## MgLu2SnO6 [R-3, No. 148]
DD-RSH-CAM results
calculated band gap: 6.97 eV

## Hf4SnS10 [C2/m, No. 12]
revPBE0 results
calculated band gap: 2.34 eV

## Cd3Zn2Se4Te [Cm, No. 8], pressurized to 6 GPa
HISS results
calculated band gap: 2.17 eV

## NiFe2TiO6 [R3]
HSE06 hybrid DFT results
remark: doubtful
calculated band gap: 2.72 eV

## RhAu3Sb2 [P2_1/c, No. 14]
r²SCAN+rVV10 results
calculated band gap: 0.00 eV

## Al4SnO7 [Pmn2_1, No. 31]
HSE06 hybrid DFT results
calculated band gap: 4.67 eV

## SrAl2TiO6 [C2/c, No. 15]
HSE06 hybrid DFT results
calculated band gap: 5.80 eV

## Cs2MgFe(CN)6 [Fm-3m]
HSE06 hybrid DFT results
calculated band gap: 5.82 eV